Computed values

Ba3Ag3In in Cmcm; DFT (r2SCAN); shortest Ag–Ag distance: 2.91 angstrom; NN Ag–In separation: 2.96 angstrom; NN Ba–Ag separation: 3.40 angstrom